{"compound": "Zr₂MoIn", "space_group": "No. 225", "system": "(110) face", "method": "r2SCAN", "remark": "on (110), with the saddle 0.63 eV below the gas", "r²SCAN barrier height E_b for dissociative chemisorption of gaseous NH₃ [eV]": 0.00}